Calculated properties

YCuW₂O₈ (space group P2/c), calculated at 300 K | r2SCAN | median speed (heat carriers along the worst direction) 1.3 km/s | median lifetime (heat carriers along the worst direction) 3.8 ps
ZrNI (space group R-3m), electrons | HSE06 with spin–orbit coupling | Seebeck coefficient at 900 K (doping 1e+18 per cm³) -622 μV/K | Seebeck coefficient at 900 K (doping 1e+19 per cm³) -472 μV/K | Seebeck coefficient at 900 K (doping 1e+20 per cm³) -274 μV/K | Seebeck coefficient at 900 K (doping 1e+21 per cm³) -85 μV/K
MoO₂ (space group Pa3̄), sheared by +1.2% between the [001] and [110] axes | PBEsol | density of states within about 0.4 eV of the Fermi level 0.487 states/eV per atom | spin polarisation near the Fermi level 23.89 % | largest spin moment on one atom 1.676 μB | energy relative to the unstrained cell 0.570 meV/atom | shear stress 1.486 GPa
MoCrIr₆ (space group P4/mmm) | r2SCAN | mean Bader basin volume (Mo) 11.4 Å³ | mean Bader basin volume (Cr) 8.9 Å³ | mean Bader basin volume (Ir) 15.5 Å³
La₃CrWO₆S₃ (space group P6₃/m) | r2SCAN | net magnetic moment 0.0 μB per atom
NaRbBi2O4 (space group C2) | r2SCAN | lowest optical phonon at the zone centre (negative if imaginary) 61.51 cm⁻¹ | mean electronic relative permittivity 3.686 | long-wavelength refractive index (mean over directions) 1.920
r-BS | GW (G0W0@r²SCAN) | calculated least direct gap 4.79 eV | quasiparticle weight at valence top 0.80 | quasiparticle weight at conduction bottom 0.81
Au₂Ag₆Sb(010) (space group Immm), film 17.4 angstroms in thickness | r²SCAN+rVV10 | density of states within about 0.2 eV of the Fermi level 0.304 states/eV per atom
Sr₂FeO₄ (space group I4/mmm) | r²SCAN+U | bulk modulus 126 GPa
LaAuS2 (space group Pnnm) | r²SCAN+rVV10 | formation energy -1.6 eV per atom
Sr₂MgSbO₆ (space group Fm3̄m) | r2SCAN | site moments (O) 0.16 μB
Y₃AuIn₂ (space group P4/mmm) | r2SCAN | interband ε2 (3 eV) 11 | interband ε2 (5 eV) 6.7
C₂H₈Br₃CuNO (space group P1̄) | r²SCAN+rVV10 | bulk modulus 17 GPa
CaCoP (space group P4/nmm) | r²SCAN+rVV10 | interband ε2 (3 eV) 5.9 | interband ε2 (5 eV) 6.3
film of ZrH₂(101) on AgAlTe₂(110), fit 2 | r²SCAN+rVV10 with HSE06 band edges (remark: this method failed a lab check: a barrier's change between two metals on one substrate) | electron barrier 0.660 eV | hole barrier 1.30 eV
CsErCdTe₃ (space group Cmcm), Mg at the Er position | r²SCAN+rVV10 with HSE06 band edges (remark: further charges may be stable) | emission width at 300 K (electron capture at charge 0) 0.48 eV
LiCrMo2O8 (space group P-1) | r²SCAN+U | electron density of states mass 6.4 m_e | effective density of conduction states at 300 K 4e+20 per cm³ | distance to the next conduction band of its spin 0.07 eV | hole density of states mass 15 m_e | effective density of valence states at 300 K 1.5e+21 per cm³ | distance to the next valence band of its spin 0.06 eV
HfTi₂NbN₄ (space group P2/m) | r2SCAN | nearest neighbours (Ti–N) 2.13 Å | nearest neighbours (Hf–N) 2.21 Å | nearest neighbours (Nb–N) 2.23 Å
NbO₂I (space group Pnma), p-type conduction | r²SCAN with spin–orbit coupling (remark: The undoped crystal's own electrons and holes change the coefficient by 10 μV/K or more up to 10¹⁸ per cm³ at 900 K, and the second set's often at heavier doping and lower temperature too. Those values hang on the gap, and on giving electrons and holes the same relaxation time. r2SCAN usually makes a gap too narrow. HSE06 gives these bands a gap of 1.67 eV) | Seebeck coefficient at 600 K (doping 1e+18 per cm³) 682 μV/K | Seebeck coefficient at 600 K (doping 1e+19 per cm³) 484 μV/K | Seebeck coefficient at 600 K (doping 1e+20 per cm³) 289 μV/K | Seebeck coefficient at 600 K (doping 1e+21 per cm³) 115 μV/K
In₃GaAl₂N₆ (space group P3m1), under biaxial strain of -2.4% in the (0001) plane | r2SCAN | lowest optical phonon at the zone centre (negative if imaginary) 51.09 cm⁻¹
film of Fe₃Si(100) on SrO(100) | r²SCAN+rVV10 with HSE06 band edges (remark: this method failed a lab check: a barrier's change between two metals on one substrate) | electron barrier 1.77 eV | hole barrier 3.00 eV
Ba₃BiFe₂O₉ (space group P3̄m1) | r²SCAN+U | net magnetic moment 0.0 μB per atom
TaNbW4Mo2 (space group P-4m2) | r2SCAN | quadrupole coupling size (Nb) 2.26 MHz | highest NQR line (Nb) 0.376 MHz | field gradient Vzz (Mo) 0.80 ×10²¹ V/m² | field gradient's asymmetry (Mo) 0.89 | quadrupole coupling size (Mo) 0.425 MHz | highest NQR line (Mo) 0.114 MHz
La2FeNiO6 (space group R-3) | PET-OMat-S (machine-learned potential) | lowest optical phonon at the zone centre (negative if imaginary) 53.07 cm⁻¹